r2SCAN meta-GGA run on cesium cadmium titanium oxide Cs2CdTiO4 (#82) finished: unit cell volume = 327.6 Å³, number of formula units Z = 2, volume per atom = 20.47 Å³
r2SCAN meta-GGA run on neodymium rhenium boride NdRe2B2 (#70) finished: unit cell volume = 617.2 Å³, number of atoms in the cell = 40
r²SCAN+D3(BJ) run on ordered SnS1.5Te0.5 (#6) finished: unit-cell volume = 153.9 Å³, number of atoms in the cell = 6
r²SCAN+D3(BJ) run on As2SO2 (#5) finished: unit-cell volume = 191.4 Å³, number of atoms in the cell = 10, volume per atom = 19.14 Å³
MACE-MPA-0 (machine-learned potential) run on magnesium chloride (MgCl2) (#136) finished: unit cell volume (6 atoms) = 135.0 Å³
r2SCAN meta-GGA run on indium tin iodide InSnI4 (#6) finished: volume of the unit cell = 580.3 Å³, number of atoms in the cell = 12
MACE-MPA-0+D3(BJ) (machine-learned potential) run on Al2InGaO6 (R3) finished: volume of the unit cell (hexagonal axes, 30 atoms) = 296.0 Å³
GGA-PBEsol run on Ni3Sn4 (P-1) finished: unit cell volume (Z = 1) = 122.2 Å³